First-principles data

Q: What does PBEsol give for CrWN<sub>2</sub> (P6<sub>3</sub>/mmc)?
A: The volume of the unit cell (Z = 2) is 72.68 Å³.

Q: What does LDA give for HfIr2B2 (I4/mmm)?
A: The volume of the unit cell is 120.0 Å³ and the number of formula units Z is 2.

Task: estimate the PBE+D3(BJ) result for AlCl3 (C2/m).
Answer: volume of the unit cell 359.6 Å³ and number of formula units Z 4

Q: What does r²SCAN give for Mo<sub>2</sub>Ba<sub>3</sub>O<sub>9</sub> (R-3m)?
A: The volume of the unit cell (hexagonal axes, 42 atoms) is 593.5 Å³ and the volume per atom is 14.13 Å³.

Q: What does EAM (force field) give for FeCo (R-3m)?
A: The volume of the unit cell (hexagonal axes) is 67.74 Å³, the number of formula units Z is 3 and the volume per atom is 11.29 Å³.

Task: estimate the SevenNet-l3i5 (machine-learned potential) result for ZnRhPtTa (I-4m2).
Answer: volume of the unit cell (Z = 2) 122.7 Å³

Task: estimate the r²SCAN result for Ag2CuZn (C2/m).
Answer: volume of the unit cell 120.8 Å³ and number of formula units Z 2

Task: estimate the PBEsol result for Cr<sub>4</sub>NbTaC<sub>4</sub>N<sub>2</sub> (Imm2).
Answer: volume of the unit cell 216.4 Å³ and number of formula units Z 2

Task: estimate the r2SCAN+U result for TiLaF<sub>6</sub> (Immm).
Answer: volume of the unit cell (Z = 2) 320.8 Å³ and volume per atom 20.05 Å³

Q: What does r2SCAN+U give for Fe<sub>2</sub>Cu<sub>2</sub>Y<sub>4</sub>Sr<sub>2</sub>O<sub>13</sub> (C2/c)?
A: The volume of the unit cell (92 atoms) is 1174 Å³ and the volume per atom is 12.76 Å³.

Task: estimate the MACE-MPA-0 (machine-learned potential) result for CuLaOS (P4/nmm).
Answer: volume of the unit cell 136.6 Å³ and number of formula units Z 2

Task: estimate the OFR2 result for IrRu (P-6m2).
Answer: volume of the unit cell (Z = 1) 27.55 Å³ and volume per atom 13.77 Å³

Task: estimate the LDA result for Sc<sub>2</sub>NS (P6<sub>3</sub>/mmc).
Answer: volume of the unit cell 109.1 Å³, number of formula units Z 2 and volume per atom 13.64 Å³

Task: estimate the r2SCAN+U result for Li6FeBr6Cl2 (I4/mmm).
Answer: volume of the unit cell 625.8 Å³ and number of atoms in the cell 30

Q: What does r2SCAN+rVV10 give for PuAgCs<sub>2</sub>Br<sub>6</sub> (Fm-3m)?
A: The volume of the unit cell is 1437 Å³, the number of formula units Z is 4 and the volume per atom is 35.92 Å³.

Q: What does r²SCAN give for Sn<sub>3</sub>In<sub>3</sub>Ag<sub>4</sub> (P2/c)?
A: The volume of the unit cell is 475.5 Å³ and the number of atoms in the cell is 20.

Q: What does PBEsol give for Pd8InSn2 (Immm)?
A: The volume of the unit cell (Z = 2) is 362.1 Å³.

Task: estimate the N12 result for NiSr<sub>3</sub>N<sub>3</sub> (Cmcm).
Answer: volume of the unit cell 485.4 Å³ and number of formula units Z 4

Q: What does PBE give for Ta (Im-3m)?
A: The volume of the unit cell (2 atoms) is 36.61 Å³.

Task: estimate the SevenNet-0 (machine-learned potential) result for Au<sub>2</sub>SrS<sub>4</sub> (I4<sub>1</sub>/a).
Answer: volume of the unit cell 661.2 Å³ and number of atoms in the cell 28

Task: estimate the r²SCAN result for Sr(N3)2 (Fddd).
Answer: volume of the unit cell (56 atoms) 835.0 Å³ and volume per atom 14.91 Å³

Task: estimate the PBEsol result for Al<sub>5</sub>NiRu<sub>4</sub> (P4/mmm).
Answer: volume of the unit cell (Z = 1) 129.2 Å³

Task: estimate the r²SCAN result for AgClBr<sub>2</sub> (C2/m).
Answer: volume of the unit cell (Z = 2) 223.1 Å³ and volume per atom 27.89 Å³

Task: estimate the r²SCAN result for Rh<sub>13</sub>Fe<sub>3</sub> (Amm2).
Answer: volume of the unit cell (Z = 2) 433.0 Å³

Task: estimate the HSE06 result for HfBi<sub>2</sub>O<sub>4</sub>F<sub>2</sub> (I4/mmm).
Answer: volume of the unit cell 237.1 Å³, number of formula units Z 2 and volume per atom 13.17 Å³

Q: What does PBEsol give for Si?
A: The volume of the unit cell (8 atoms) is 163.2 Å³ and the volume per atom is 20.39 Å³.

Task: estimate the r2SCAN+rVV10 result for Al<sub>2</sub>Ba<sub>3</sub>P<sub>4</sub> (Pnma).
Answer: volume of the unit cell 972.0 Å³ and number of formula units Z 4

Task: estimate the HSE06 result for AuLa<sub>3</sub>S<sub>6</sub> (P-1).
Answer: volume of the unit cell 259.5 Å³ and number of formula units Z 1

Task: estimate the rev-vdW-DF2 result for Ge2O3 (Pnma).
Answer: volume of the unit cell 248.5 Å³ and number of formula units Z 4

Q: What does SevenNet-0 (machine-learned potential) give for Al<sub>2</sub>CuNi (Cm)?
A: The volume of the unit cell is 102.5 Å³ and the number of formula units Z is 2.

Task: estimate the PBEsol result for Ta6V2Pd (Immm).
Answer: volume of the unit cell (Z = 2) 293.6 Å³

Task: estimate the r²SCAN result for PbIr<sub>3</sub>LaB (P6/mmm).
Answer: volume of the unit cell (Z = 2) 209.3 Å³